crystal & space group & theory & result \\
\hline
orthorhombic SrErCuS₃ & Cmcm & DFT (r2SCAN) & me* along a 0.37 m_0; electron effective mass along b 0.86 m_0; electron effective mass along c 0.99 m_0 \\
monoclinic C₆H₆NNaO₃S & P2₁/c & r2SCAN+rVV10 & electron effective mass along c 1.6 m_0; electron effective mass along b 9.6 m_0; electron effective mass perpendicular to the bc plane 24 m_0 \\